Computed values

| formula | symmetry | functional | result |
|---|---|---|---|
| CaLu3O2N2 | P4/mmm | PBE | unit cell volume 107.4 Å³; number of atoms in the cell 8; volume per atom 13.42 Å³ |
| cubic ZrPtGe | F-43m | PBEsol | cell volume V (Z = 4) 230.1 Å³; volume per atom 19.18 Å³ |
| monoclinic Li₂Cr(AsO₄)(CO₃) | P2₁/m | r2SCAN+U | unit cell volume (24 atoms) 274.8 Å³ |
| tetragonal YAu₄Sn | P4/mmm | r²SCAN | volume of the unit cell (Z = 1) 123.2 Å³ |